r2SCAN+rVV10 run on Zr5Te6(11-20) covered by SrSn2As2(0001) finished: separation work = 0.76 J/m2, shortest interfacial contact distance = 2.99 Å, work function difference (SrSn2As2 minus Zr5Te6) = -0.04 eV
r2SCAN+U run on Mn7BO12 (I41/acd) finished: formation energy from the elements = -2.1 eV per atom
r²SCAN run on Li3PmSc2S6 (C2/m) finished: electron DOS effective mass = 1.2 mₑ, effective DOS Nc (T = 300 K) = 3.4e+19 cm^-3, spacing of the two lowest CBs = 0.38 eV, mh* = 0.94 mₑ, density of states effective mass of holes = 2.8 mₑ, valence-band effective DOS at 300 K = 1.2e+20 cm^-3
DFT-LDA run on VPt2S6 (R-3), spins antiparallel between neighbouring (10-11) planes (remark: doubtful: the cells may differ in a second way, such as a distortion that only some of them made, so their differences needn't come from the stated change) finished: theoretical band gap Eg = 0.0 eV
r2SCAN+rVV10 and r2SCAN run on ordered Mg0.5Hg0.5Te (P-4m2) finished: wavenumber of the most intense Raman band = 126 cm^-1, area % of the strongest Raman peak = 62, scattering efficiency per unit path length and solid angle of the strongest Raman peak = 1100 ×10⁻⁹ per cm per sr, Raman efficiency summed over all modes = 1700 ×10⁻⁹ per cm per sr, mean ε∞ = 7.91
r2SCAN+U shifted to the HSE06 gap run on CaMn3O5 (P21/m) finished: nb(589 nm) = 1.24, refractive index (589 nm, 27° from c) = 1.85, principal refractive index at 589 nm (43° from a) = 2.64
r2SCAN+rVV10 run on (1 1 0)-oriented CsFeSe2 surface (C2/c) finished: surface energy per unit area = 0.2 J/m2
the study of a defect (r2SCAN, against HSE06's band edges) run on B20 RuSi, Li interstitial finished: defect formation energy E_f (EF at midgap, most favorable chemical potentials) = 3.02 eV, formation energy of the interstitial with the Fermi level at midgap, referenced to the pure element = 2.70 eV
r²SCAN run on AuHg2BSe2S2 (Pmn21) finished: lowest optical-branch frequency at the BZ center (negative for an imaginary mode) = 26.76 cm^-1
HSE run on ScZr2Al (P4/mmm) finished: average volume per atom = 21 A^3/atom
DFT-LDA run on ordered AlP0.5As0.5 (P3m1) finished: average volume per atom = 21 A^3/atom
r²SCAN run on AuSn2 (Pbca) finished: theoretical SOC-corrected band gap = 0.00 eV; vs measured: band gap 0 eV (a metal, no gap)
r²SCAN run on Ba3Si2B6O16 (P-1), (011) surface, ending in O over BO2 finished: surface energy per unit area = 0.7 J/m2
r2SCAN+rVV10 run on C12H42Cl14N6Pb (P-1) finished: energy above the convex hull = 84 meV atom⁻¹, crystal binding energy relative to isolated atoms = 3.68 eV per atom, volumetric mass density = 1.94 g/cm3, formation energy E_f calculated with spin–orbit coupling (SOC) = -0.464 eV per atom
r²SCAN run on Mg3Cu4 (I4/mmm) finished: imaginary part of the interband dielectric function at 3 eV = 6.3, imaginary part of the interband dielectric function at 5 eV = 3.6
r2SCAN+rVV10 run on In2Se3 (P21) finished: formation energy from the elements = -0.7 eV per atom; vs measured: In2Se3 (phase not stated): formation enthalpy -345.6 kJ/mol (298 K)
r²SCAN run on SrCoP (I41md) finished: formation energy from the elements = -0.7 eV per atom
r²SCAN run on SbAs3 (Pmmn) finished: reflectance (λ = 450 nm) = 63 %, reflectance (λ = 550 nm) = 60 %, reflectance (λ = 633 nm) = 60 %, reflectance (λ = 650 nm) = 59 %
r²SCAN run on pyrochlore Y2Hf2O7 (Fd-3m) finished: phonon cutoff frequency = 806 cm^-1, first moment of the normalized phonon density of states = 324 cm^-1, Debye temp. (from avg. phonon frequency) = 622 K, largest phonon band gap = 80 cm^-1, zero-point energy (ZPE) = 60.3 meV atom⁻¹, constant-volume specific heat capacity at 298 K = 0.336 J/g·K
r²SCAN run on ScCo3C (Pm-3m), (111) surface, ending in ScCo3 over C finished: vacuum work function = 4.0 eV
r2SCAN+U run on AuCrF6 (R-3) finished: vibrational Helmholtz energy A_vib at 50 K = 53 meV atom⁻¹, vibrational Helmholtz energy A_vib at 100 K = 50 meV atom⁻¹, vibrational Helmholtz energy A_vib at 200 K = 39 meV atom⁻¹, vibrational Helmholtz energy A_vib at 298 K = 18 meV atom⁻¹, vibrational Helmholtz energy A_vib at 600 K = -83 meV atom⁻¹, vibrational Helmholtz energy A_vib at 1000 K = -275 meV atom⁻¹
SevenNet-0+D3(BJ) (machine-learned potential) run on O1-NiO2 (P-3m1), +0.8% uniaxial strain along [1-100] finished: lowest optical-branch frequency at the BZ center (negative for an imaginary mode) = 359.0 cm^-1
r²SCAN run on Mg5Hf3 (P4/mmm) finished: plasma frequency = 3.92 eV, Fermi velocity vF (rms) = 4.29 ×10⁵ m/s, product of resistivity and mean free path = 17.0 ×10⁻¹⁶ Ω m², minimum plasma energy ħω_p = 3.25 eV, plasma frequency along the direction where it is highest = 4.22 eV, resistivity–mean free path product along the best axis = 16.0 ×10⁻¹⁶ Ω m²
r²SCAN run on Sr2LaSbO6 (R-3) finished: root-mean-square displacement of Sr along one axis at 298 K = 0.104 Å, root-mean-square displacement of La along one axis at 298 K = 0.075 Å, root-mean-square displacement of Sb along one axis at 298 K = 0.060 Å, root-mean-square displacement of O along one axis at 298 K = 0.113 Å
r²SCAN run on Sm5Pt2O12 (C2/m) finished: formation energy from the elements = -2.7 eV per atom
r²SCAN run on CaZrSe3 (Cmcm) finished: average volume per atom = 25 A^3/atom
PET-MAD-S 1.6 (machine-learned potential) run on BaScAuS3 (Cmcm) (remark: without LO-TO splitting) finished: ω_max(Γ) = 329 cm^-1
HSE run on Y6As5P (C2/m) finished: theoretical band gap Eg = 0.0 eV
r2SCAN+rVV10 with HSE06 band edges run on Ga2Te5 (Cmc21), Te vacancy, site 4a at 0 0.14 0.57, in the growth that favours it most (remark: further charges may be stable) finished: formation energy with the Fermi level at midgap = 1.14 eV
r2SCAN+rVV10 run on InSn4Bi4Sb3 (P3m1) finished: average volume per atom = 31 A^3/atom
r²SCAN run on Rh2InSi (P4/mmm) finished: absorptive part ε2 of the interband dielectric function averaged from 800 to 2500 nm = 20
r²SCAN run on wurtzite BeTe finished: lowest optical-branch frequency at the BZ center (negative for an imaginary mode) = 69.94 cm^-1, κl,avg (300 K) = 62.33 W m-1 K-1, phonon thermal conductivity perpendicular to the c-axis at 300 K = 62.51 W m-1 K-1, lattice contribution to the c-axis thermal conductivity at 300 K = 61.99 W m-1 K-1, mean κ_lat of the monoisotopic crystal at T = 300 K = 125.5 W m-1 K-1